Calculated properties

With r²SCAN+U, we obtain for UNa₂F₆ (No. 147) a calculated lowest direct bandgap of 2.09 eV and a calculated Eg^SOC of 1.76 eV.